First-principles data

compound & space group & case & functional & remark & result \\
\hline
Cu2AuPSe4 & I-42m & - & LDA (VWN) & - & theoretical band gap 0.00 eV \\
Co5Ti4Sc & P4/mmm & - & r2SCAN & - & volume 13.8 Å³ per atom \\
ZnPdCoZr2 & P2_1/m & - & r2SCAN & - & bulk modulus 128 GPa \\
HfPd5Zn & P4/mmm & neutral Pd interstitial, 28-atom cell & rVV10+SOC & - & density of states within about 0.4 eV of the Fermi level 0.535 states/eV per atom \\
Ir3RuY2Si4 & P-4m2 & - & r2SCAN & - & nearest neighbours (Ir–Si) 2.38 Å; nearest neighbours (Ru–Si) 2.40 Å; nearest neighbours (Y–Ir) 3.16 Å \\
ZnInAsO & R-3m & - & HSE06 & doubtful: it includes the strain energy of another functional's geometry & energy of formation -0.59 eV per atom \\
Gd2B5 & P2_1/c & - & r2SCAN & metallic, and in good metals electrons carry most of the heat & bulk over shear modulus 1.32; longitudinal sound speed 6.12 km/s; transverse sound speed 3.76 km/s; mean sound speed 4.15 km/s; Debye temperature 528 K; minimum lattice thermal conductivity 1.4 W/(m K) \\
C18H26N4O12Zn & P-1 & - & r2SCAN+rVV10 shifted to the HSE06 gap & - & refractive index at 589 nm (at 37° from b) 1.58; refractive index at 589 nm (at 56° from b) 1.76; refractive index at 589 nm (at 46° from a) 1.81 \\
ordered ferroelectric Hf0.5Zr0.5O2 & - & diffusion of interstitial bromine, -1 charge state & r2SCAN & In r2SCAN a form with the displaced host atom further from the guest, or the host further rearranged, lies up to 0.6 eV below the lowest compact form & migration barrier (along [1 0 0]) 1.23 eV; upper bound on the migration barrier (within the (0 1 0) plane) 1.33 eV; upper bound on the migration barrier (in all three dimensions) 2.20 eV \\
Pd2Ni2ZrHf2As4 & Pm & - & r2SCAN & - & states at the Fermi level per eV per atom of its element (Hf 5d) 0.14; states at the Fermi level per eV per atom of its element (Zr 4d) 0.22; states at the Fermi level per eV per atom of its element (Ni 3d) 0.14; states at the Fermi level per eV per atom of its element (Pd 4d) 0.053; states at the Fermi level per eV per atom of its element (As 4s) 0.004; states at the Fermi level per eV per atom of its element (As 4p) 0.059 \\
CuAgF3 & C2/m & - & r2SCAN+U & - & net moment 0.00 μB per atom \\
monoclinic MgWO4 (010)/orthorhombic GeSe (100) & - & - & r2SCAN+rVV10 & - & work of separation 0.36 J/m²; shortest distance across 2.93 Å; interface dipole -0.02 eV \\
As0.33Se0.28S0.39 glass & - & - & r2SCAN with HSE06's shift & a learned potential made the glass & refractive index at 1550 nm 2.529 \\
Al4C2SSe & I-4 & +1.8% shear strain between [100] and [001] & HSE06 & - & theoretical band gap 2.27 eV \\
Sc4CaB4ON2 & P-3m1 & - & PBEsol & - & density 3.90 g/cm³; energy above competing phases 114 meV/atom; states at Fermi level 0.24 per eV per atom \\
SnZnTi2 & P4/mmm & - & HSE06 & - & theoretical band gap 0.00 eV \\